DFT results

## SnZnAg₂Te₃Se [No. 8]
r2SCAN+rVV10 results
daylight transmittance at a film thickness of 10 nm: 60 %
negative of the ratio of the real to the imaginary part of the permittivity at 633 nm: 0.00
reflectance at 633 nm: 28 %
polarised reflectance contrast ΔR at 633 nm: 5 points
average interband ε_2 from 800 to 2500 nm: 4.2
average 700–1350 nm optical absorption per particle volume for a small spherical nanoparticle in water: 3.4 μm² per μm³